Compound, Symmetry, Case, Functional, Remark, Result
Ca₄AgAu₃, #25, -, r²SCAN, -, ρλ along the worst axis 19.9 ×10⁻¹⁶ Ω m²
Nb₂Te, #129, -, r²SCAN, -, ħω_p 2.3 eV; root-mean-square Fermi velocity 0.22 ×10⁶ m/s; electron–phonon coupling-weighted log-average phonon energy ħω_log 13 meV; ħω̄_2 16 meV; λ⟨ω²⟩ 270 meV²; phonon energy at which the cumulative electron-phonon coupling λ(ω) reaches half its total 13 meV
NiPtO₃, #148, temperature: 300 K, r²SCAN+U, -, median mean free path of heat carriers 130 nm; median vg of heat-carrying phonons 2.9 km/s; thermal-conductivity-weighted median phonon lifetime 38 ps
Rh3Al, I4/mmm, -, r²SCAN, -, Re(ε) at 633 nm -9.2; ε2 at 633 nm 35
CaMg4Zn2, P42/mnm, -, r²SCAN, -, free-carrier plasma frequency 4.90 eV; RMS Fermi velocity 6.07 ×10⁵ m/s; ρ·λ 13.8 ×10⁻¹⁶ Ω m²; min. plasma freq. 4.58 eV; largest intraband plasma frequency 5.46 eV; ρλ along the most favorable axis 11.9 ×10⁻¹⁶ Ω m²
CoNi4Ga5, P4/mmm, -, r²SCAN, -, bare Drude plasma energy 6.37 eV; minimum unscreened plasma energy over polarizations 5.55 eV; lowest bulk plasmon energy 17.89 eV; fraction of incident sunlight absorbed by an opaque specimen 41 %; VLT (10 nm film) 37 %; hyperbolic spectral bandwidth Δ(ħω) 0.00 eV
Rb₃CaV₂O₈, #12, -, r²SCAN shifted to the HSE06 gap, -, computed absorption onset relative to the band gap 0.03 eV; optical absorption edge at 10 μm⁻¹ (direct transitions only) 2.37 eV; α_dir(589 nm) 0.00 per μm; ideal solar cell efficiency for a 0.5 μm thick absorber with direct absorption only 14.2 %
LiBaBiSe₃, #11, -, r²SCAN+rVV10, -, nearest-neighbour bond length d(Li–Se) 2.55 Å; nearest-neighbour bond length d(Bi–Se) 2.91 Å; nearest-neighbour bond length d(Ba–Se) 3.29 Å
C14 HfAl2, P63/mmc, -, HSE06, -, formation energy per atom -0.50 eV per atom
MgZn2Se3, Cc, "N on Se's site, site 4a at 0.37 0.41 0.12", r²SCAN with HSE06 band edges, further charges may be stable, (-1/0) thermodynamic transition level above the valence band edge 0.36 eV; (-1/0) thermodynamic transition level below the conduction band edge 2.42 eV
Ba5(BO3)3Cl, C2221, (001) surface, r²SCAN, -, surface energy γ 0.70 J/m2
α-quartz SiO₂, -, As-Mg pair (As_{Si}–Mg_{Si}), HSE06, As_Si–Mg_Si(-3) has rearranged away from the named sites; the host may rearrange around As_Si–Mg_Si(-3); As_Si–Mg_Si(-3) may not be converged, spin magnetic moment in the -3 charge state 0 μB
LaAgOSe, #129, "neutral La self-interstitial (Laᵢ), 32 atoms per supercell, pure elements as reference", PET-OMat-S (machine-learned potential), -, E_f 2.01 eV
MgAs₂, #98, vacancy on the Mg sublattice (V_{Mg}), HSE06, further charges may be stable, (0/+2) thermodynamic transition level above the valence band edge 0.19 eV; (0/+2) thermodynamic transition level below the conduction band edge 1.29 eV; (-2/0) thermodynamic transition level above the valence band edge 0.75 eV; (-2/0) thermodynamic transition level below the conduction band edge 0.74 eV
ordered TlI₀.₅Br₀.₅, #123, -, HSE06, -, computed minimum vertical gap between the valence and conduction bands 2.31 eV; computed fundamental gap including spin–orbit effects 1.97 eV; computed smallest direct gap including spin–orbit coupling (SOC) 1.97 eV
YTiGe, #139, -, r²SCAN, -, magnetic polarization J 0.34 T; spin polarization at the Fermi level 42 %
amorphous Si2N2O, -, "W on Si's site, mean over sites", HSE06, this method missed its lab check in oxides; a learned potential made the glass, "Et − EV, vertical transition +2 → +1 1.38 eV; vertical trap depth below the conduction band edge for q = +2 → +1 3.31 eV; Et − EV, vertical transition +1 → 0 2.72 eV; vertical trap depth below the conduction band edge for q = +1 → 0 1.96 eV; Et − EV, vertical transition 0 → +1 0.91 eV; vertical trap depth below the conduction band edge for q = 0 → +1 3.78 eV"
Y₃Zn₈In, #160, -, r²SCAN, -, PDOS(EF) of yttrium 4d orbitals per eV per atom of Y 1.12; PDOS(EF) of zinc 3d orbitals per eV per atom of Zn 0.012; PDOS(EF) of indium 5s orbitals per eV per atom of In 0.073; PDOS(EF) of indium 5p orbitals per eV per atom of In 0.28
Ca2MgNi2, C2/m, -, GGA-PBEsol, -, density of states within about 0.4 eV of the Fermi energy 0.492 states/eV per atom
Zr6O, P-31m, -, r²SCAN, -, superconducting pairing gap 0.046 meV; λL 82 nm; coherence length 1100 nm; phonon-enhanced Sommerfeld coefficient 13 mJ/(K² mol of formula units); spin-summed Fermi-level DOS 0.57 per eV per atom; ħω_p 2.9 eV
BaAl₄O₇, #31, "substitutional C impurity at the O site (C_{O}), 4b position, fractional coordinates 0.22, 0.86, 0.33, optimal growth conditions for forming the defect", r²SCAN with HSE06 band edges, -, formation energy at the VBM for charge state +4 -5.89 eV; formation energy at the VBM for charge state +3 -3.90 eV; formation energy at the VBM for charge state +1 1.33 eV; formation energy at the VBM for charge state -1 7.03 eV; formation energy at the VBM for charge state -2 11.45 eV
alpha-La₂S₃, -, -, HSE06 with spin–orbit coupling, -, electrical conductivity per relaxation time σ/τ of the undoped material at 900 K 0.00018 ×10¹⁸ per Ω m s
Rb₂TeBr₄, #139, -, GGA-PBEsol, -, bulk modulus 10 GPa
Ba2NiIr3Sn4, P-4m2, -, r²SCAN, -, total DOS at the Fermi energy calculated with SOC 0.74 per eV per atom